## Tl6TeO6 (R-3, no. 148)
DFT (r2SCAN) results
ν of the strongest IR band: 352 cm⁻¹
intensity of the strongest infrared line: 3324 km/mol
summed IR intensity ΣI_IR: 9874 km/mol
maximum polar-mode LO frequency ωLO: 572 cm⁻¹

## Ba3(BO3)(PO4) (P63mc, no. 186)
DFT (r2SCAN) results
ν of the strongest IR band: 1196 cm⁻¹
intensity of the strongest infrared line: 2831 km/mol
summed IR intensity ΣI_IR: 7963 km/mol
maximum polar-mode LO frequency ωLO: 1256 cm⁻¹

## Pb2As3O6Br (P21/m, no. 11)
DFT (r2SCAN) results
ν of the strongest IR band: 614 cm⁻¹
intensity of the strongest infrared line: 2063 km/mol
summed IR intensity ΣI_IR: 8221 km/mol
maximum polar-mode LO frequency ωLO: 784 cm⁻¹

## CuAl5Te8 (C2, no. 5)
r²SCAN+rVV10 and r²SCAN results
ν of the strongest IR band: 258 cm⁻¹
intensity of the strongest infrared line: 844 km/mol
summed IR intensity ΣI_IR: 3786 km/mol
maximum polar-mode LO frequency ωLO: 362 cm⁻¹

## MgTiSiO5 (Cc, no. 9)
DFT (r2SCAN) results
ν of the strongest IR band: 863 cm⁻¹
intensity of the strongest infrared line: 1261 km/mol
summed IR intensity ΣI_IR: 10511 km/mol
maximum polar-mode LO frequency ωLO: 1048 cm⁻¹

## NaAlO2 (P41212)
DFT (r2SCAN) results
ν of the strongest IR band: 821 cm⁻¹
intensity of the strongest infrared line: 750 km/mol
summed IR intensity ΣI_IR: 1975 km/mol
maximum polar-mode LO frequency ωLO: 930 cm⁻¹

## Ca2YRuO6 (P21/c)
r²SCAN and HSE06 results
ν of the strongest IR band: 509 cm⁻¹
intensity of the strongest infrared line: 1828 km/mol
summed IR intensity ΣI_IR: 12531 km/mol
maximum polar-mode LO frequency ωLO: 741 cm⁻¹

## BiInSn2S5 (Cmc21)
r²SCAN+rVV10 and r²SCAN results
ν of the strongest IR band: 107 cm⁻¹
intensity of the strongest infrared line: 1947 km/mol
summed IR intensity ΣI_IR: 6322 km/mol
maximum polar-mode LO frequency ωLO: 349 cm⁻¹

## Rb4Fe2O5 (C2/c, no. 15)
r²SCAN+U and HSE06 results
ν of the strongest IR band: 657 cm⁻¹
intensity of the strongest infrared line: 1076 km/mol
summed IR intensity ΣI_IR: 4581 km/mol
maximum polar-mode LO frequency ωLO: 766 cm⁻¹

## BaZnO2 (Pnma, no. 62)
DFT (r2SCAN) results
ν of the strongest IR band: 220 cm⁻¹
intensity of the strongest infrared line: 822 km/mol
summed IR intensity ΣI_IR: 2224 km/mol
maximum polar-mode LO frequency ωLO: 602 cm⁻¹